DFT results

1. ThMn12-type titanium beryllide: vdW-DF3-opt2 volume 8.4 Å³ per atom
2. Hf2CSb (P6_3/mmc, hexagonal): DFT (r2SCAN) volume 17.3 Å³ per atom
3. CuFeRh2O5 (Cmc2_1, orthorhombic): r2SCAN+U volume 11.2 Å³ per atom
4. BaSeP2O8 (C2/m, monoclinic), -4.5% biaxial strain in the (001) plane: DFT (r2SCAN) volume 13.0 Å³ per atom